Simulation summary

We ran revPBE on Si3GeSn2 [Cm] and found that its unit-cell volume (12 atoms) is 316.1 Å³ and its volume per atom is 26.34 Å³. When tetragonal lithium copper bismuth sulfide (Li2CuBiS4) [I-42m, #121] is calculated with DFT-PBEsol, the unit-cell volume is 335.7 Å³ and the number of formula units Z is 2. We ran DFT-r2SCAN on NaCu4As2 [P-3m1] and found that its unit-cell volume is 118.4 Å³, its number of formula units Z is 1 and its volume per atom is 16.92 Å³. When ZrSnO4 [Pmmm] is calculated with r2SCAN+rVV10, the unit-cell volume (Z = 2) is 149.2 Å³. We ran DFT-HSE06 on ZrNbTaAu2 [Cmcm] and found that its unit-cell volume (20 atoms) is 368.3 Å³. We ran DFT-r2SCAN on ZrPdAuZn [F-43m] and found that its unit-cell volume (Z = 4) is 272.8 Å³ and its volume per atom is 17.05 Å³. When trigonal samarium titanium oxide (Sm2Ti3O9) [P-3c1, #165] is calculated with DFT-r2SCAN, the unit-cell volume is 336.6 Å³ and the number of atoms in the cell is 28. We ran DFT-r2SCAN on orthorhombic Fe5Co3Al20 intermetallic [Amm2, #38] and found that its unit-cell volume is 770.6 Å³, its number of formula units Z is 2 and its volume per atom is 13.76 Å³. When cubic sodium actinium telluride (NaAcTe2) [Fm-3m, #225] is calculated with DFT-PBE, the unit-cell volume (16 atoms) is 518.9 Å³. When tetragonal K2InCl4F [P4/mmm, #123] is calculated with r2SCAN+rVV10, the unit-cell volume is 214.9 Å³, the number of formula units Z is 1 and the volume per atom is 26.86 Å³. When monoclinic Pd2Cu3Au3 intermetallic [P2/m, #10] is calculated with DFT-PBEsol, the unit-cell volume is 115.7 Å³ and the number of formula units Z is 1. We ran r2SCANh on Ba2CaTeO6 [Fm-3m] and found that its unit-cell volume is 590.4 Å³ and its number of atoms in the cell is 40. When LaZrGe [I4/mmm] is calculated with r2SCAN+rVV10, the unit-cell volume (Z = 4) is 308.8 Å³. When monoclinic SnPbCdO2Cl2 [Cm, #8] is calculated with rVV10, the unit-cell volume is 303.6 Å³, the number of atoms in the cell is 14 and the volume per atom is 21.69 Å³. We ran BEEF-vdW on monoclinic barium peroxide [C2/m, #12] and found that its unit-cell volume (6 atoms) is 103.9 Å³. When monoclinic C2H4N2Se2 [P21/c, #14] is calculated with HSE06+D3, the unit-cell volume is 277.9 Å³ and the number of atoms in the cell is 20.